Calculated properties

When Ba0.5Pb0.5TiO3/NaTaO3 on SrTiO3(001) is calculated with a dielectric-dependent hybrid with spin–orbit coupling (remark: this method failed a lab check: barrier for electrons), the conduction band offset of NaTaO$_3$ with respect to Ba$_{0.5}$Pb$_{0.5}$TiO$_3$ is 0.600 eV.

When ZnTe/Zn0.6875Mg0.3125Te on ZnTe(001) is calculated with HSE06 with spin–orbit coupling, the conduction band offset of Zn$_{0.6875}$Mg$_{0.3125}$Te with respect to ZnTe is 0.0246 eV, the valence band offset of ZnTe with respect to Zn$_{0.6875}$Mg$_{0.3125}$Te is 0.199 eV, the calculated bandgap of ZnTe is 1.99 eV and the calculated bandgap of Zn$_{0.6875}$Mg$_{0.3125}$Te is 2.21 eV.

When the GaAs$_{0.0625}$Sb$_{0.9375}$/InAs heterojunction on a (001) GaAs$_{0.0625}$Sb$_{0.9375}$ substrate is calculated with HSE06 with spin–orbit coupling, the conduction band offset of InAs with respect to GaAs$_{0.0625}$Sb$_{0.9375}$ is -0.808 eV, the valence band offset of GaAs$_{0.0625}$Sb$_{0.9375}$ with respect to InAs is 0.550 eV, the calculated bandgap of GaAs$_{0.0625}$Sb$_{0.9375}$ is 0.561 eV and the calculated bandgap of InAs is 0.303 eV.

When the InAs/InAs$_{0.3125}$P$_{0.6875}$ heterojunction on a (001) GaSb substrate is calculated with HSE06 with spin–orbit coupling, the conduction band offset of InAs$_{0.3125}$P$_{0.6875}$ with respect to InAs is 0.320 eV, the valence band offset of InAs with respect to InAs$_{0.3125}$P$_{0.6875}$ is 0.143 eV, the calculated bandgap of InAs is 0.263 eV and the calculated bandgap of InAs$_{0.3125}$P$_{0.6875}$ is 0.725 eV.

We ran HSE06 with spin–orbit coupling on the Hg$_{0.6875}$Zn$_{0.3125}$Te/Hg$_{0.625}$Mg$_{0.375}$Te heterojunction on a (001) CdTe substrate and found that its conduction band offset of Hg$_{0.625}$Mg$_{0.375}$Te with respect to Hg$_{0.6875}$Zn$_{0.3125}$Te is 0.307 eV, its valence band offset of Hg$_{0.6875}$Zn$_{0.3125}$Te with respect to Hg$_{0.625}$Mg$_{0.375}$Te is 0.284 eV, its calculated bandgap of Hg$_{0.6875}$Zn$_{0.3125}$Te is 0.176 eV and its calculated bandgap of Hg$_{0.625}$Mg$_{0.375}$Te is 0.767 eV.

We ran a dielectric-dependent hybrid with spin–orbit coupling on the Sr$_{0.5}$Ca$_{0.5}$Hf$_{0.5}$Sn$_{0.5}$O$_3$/CaSnO$_3$ heterojunction on a (001) Sr$_{0.5}$Ca$_{0.5}$Hf$_{0.5}$Sn$_{0.5}$O$_3$ substrate (remark: this method failed a lab check: barrier for electrons) and found that its conduction band offset of CaSnO$_3$ with respect to Sr$_{0.5}$Ca$_{0.5}$Hf$_{0.5}$Sn$_{0.5}$O$_3$ is -2.117 eV.

When the In$_{0.5}$Al$_{0.5}$As/In$_{0.5}$Ga$_{0.5}$As heterojunction on a (001) InP substrate is calculated with HSE06 with spin–orbit coupling, the conduction band offset of In$_{0.5}$Ga$_{0.5}$As with respect to In$_{0.5}$Al$_{0.5}$As is -0.501 eV, the valence band offset of In$_{0.5}$Al$_{0.5}$As with respect to In$_{0.5}$Ga$_{0.5}$As is -0.276 eV, the calculated bandgap of In$_{0.5}$Al$_{0.5}$As is 1.429 eV and the calculated bandgap of In$_{0.5}$Ga$_{0.5}$As is 0.652 eV.

We ran HSE06 with spin–orbit coupling on In0.5Al0.5Sb/In0.5Ga0.5Sb on In0.5Ga0.5Sb(001) and found that its conduction band offset of In$_{0.5}$Ga$_{0.5}$Sb with respect to In$_{0.5}$Al$_{0.5}$Sb is -0.568 eV, its valence band offset of In$_{0.5}$Al$_{0.5}$Sb with respect to In$_{0.5}$Ga$_{0.5}$Sb is -0.212 eV, its calculated bandgap of In$_{0.5}$Al$_{0.5}$Sb is 1.021 eV and its calculated bandgap of In$_{0.5}$Ga$_{0.5}$Sb is 0.241 eV.

We ran HSE06 with spin–orbit coupling on the MgS$_{0.5625}$Te$_{0.4375}$/Hg$_{0.1875}$Cd$_{0.0625}$Mg$_{0.75}$Se heterojunction on a (001) InP substrate and found that its conduction band offset of Hg$_{0.1875}$Cd$_{0.0625}$Mg$_{0.75}$Se with respect to MgS$_{0.5625}$Te$_{0.4375}$ is -1.028 eV, its valence band offset of MgS$_{0.5625}$Te$_{0.4375}$ with respect to Hg$_{0.1875}$Cd$_{0.0625}$Mg$_{0.75}$Se is 0.583 eV, its calculated bandgap of MgS$_{0.5625}$Te$_{0.4375}$ is 2.755 eV and its calculated bandgap of Hg$_{0.1875}$Cd$_{0.0625}$Mg$_{0.75}$Se is 2.310 eV.

We ran HSE06 with spin–orbit coupling on the Al$_{0.1875}$Ga$_{0.8125}$N/Al$_{0.6875}$Ga$_{0.3125}$N heterojunction on a (10$\bar{1}$0) Al$_{0.1875}$Ga$_{0.8125}$N substrate and found that its conduction band offset of Al$_{0.6875}$Ga$_{0.3125}$N with respect to Al$_{0.1875}$Ga$_{0.8125}$N is 0.520 eV, its calculated bandgap of Al$_{0.1875}$Ga$_{0.8125}$N is 3.62 eV and its calculated bandgap of Al$_{0.6875}$Ga$_{0.3125}$N is 4.41 eV.

We ran a dielectric-dependent hybrid with spin–orbit coupling on the K$_{0.5}$Ag$_{0.5}$NbO$_3$/SrSn$_{0.5}$Ti$_{0.5}$O$_3$ heterojunction on a (001) KTa$_{0.5}$Sb$_{0.5}$O$_3$ substrate (remark: this method failed a lab check: barrier for electrons) and found that its conduction band offset of SrSn$_{0.5}$Ti$_{0.5}$O$_3$ with respect to K$_{0.5}$Ag$_{0.5}$NbO$_3$ is 1.83 eV.

We ran a dielectric-dependent hybrid with spin–orbit coupling on the La$_{0.5}$Y$_{0.5}$ScO$_3$/LaGaO$_3$ heterojunction on a (001) LaGaO$_3$ substrate (remark: this method failed a lab check: barrier for electrons) and found that its conduction band offset of LaGaO$_3$ with respect to La$_{0.5}$Y$_{0.5}$ScO$_3$ is -0.664 eV.

When the Hg$_{0.0625}$Mg$_{0.9375}$S/Zn$_{0.25}$Mg$_{0.75}$S heterojunction on a (110) ZnSe substrate is calculated with HSE06 with spin–orbit coupling, the conduction band offset of Zn$_{0.25}$Mg$_{0.75}$S with respect to Hg$_{0.0625}$Mg$_{0.9375}$S is 0.227 eV, the valence band offset of Hg$_{0.0625}$Mg$_{0.9375}$S with respect to Zn$_{0.25}$Mg$_{0.75}$S is -0.035 eV, the calculated bandgap of Hg$_{0.0625}$Mg$_{0.9375}$S is 3.795 eV and the calculated bandgap of Zn$_{0.25}$Mg$_{0.75}$S is 3.987 eV.

We ran HSE06 with spin–orbit coupling on the Hg$_{0.6875}$Cd$_{0.3125}$Se/Zn$_{0.8125}$Cd$_{0.1875}$Te heterojunction on a (001) Hg$_{0.6875}$Cd$_{0.3125}$Se substrate and found that its conduction band offset of Zn$_{0.8125}$Cd$_{0.1875}$Te with respect to Hg$_{0.6875}$Cd$_{0.3125}$Se is 1.917 eV, its valence band offset of Hg$_{0.6875}$Cd$_{0.3125}$Se with respect to Zn$_{0.8125}$Cd$_{0.1875}$Te is -0.327 eV, its calculated bandgap of Hg$_{0.6875}$Cd$_{0.3125}$Se is 0.199 eV and its calculated bandgap of Zn$_{0.8125}$Cd$_{0.1875}$Te is 1.789 eV.

When the MgS/GaAs heterojunction on a (110) Hg$_{0.3125}$Mg$_{0.6875}$S substrate is calculated with HSE06 with spin–orbit coupling (remark: this method failed a lab check: barrier for electrons), the conduction band offset of GaAs with respect to MgS is -0.691 eV.

When the In$_{0.125}$Ga$_{0.875}$As/GaAs heterojunction on a (001) In$_{0.6875}$Al$_{0.3125}$P substrate is calculated with HSE06 with spin–orbit coupling, the conduction band offset of GaAs with respect to In$_{0.125}$Ga$_{0.875}$As is 0.125 eV, the valence band offset of In$_{0.125}$Ga$_{0.875}$As with respect to GaAs is -0.026 eV, the calculated bandgap of In$_{0.125}$Ga$_{0.875}$As is 0.946 eV and the calculated bandgap of GaAs is 1.046 eV.